Calculated properties

| formula | space group | method | result |
|---|---|---|---|
| CaTe3O8 | C2/c | DFT-r2SCAN | cell volume V (Z = 4) 646.6 Å³; volume per atom 13.47 Å³ |
| Ga4Se3S | Cm | rVV10 | cell volume V 396.9 Å³; number of atoms in the cell 16 |
| MgTa3C4 | I4/mmm | DFT-PBEsol | cell volume V 174.6 Å³; number of atoms in the cell 16 |
| CaSnSe2 | R-3m | PET-OMAD-S (machine-learned potential) | cell volume V (hexagonal axes, Z = 3) 315.3 Å³ |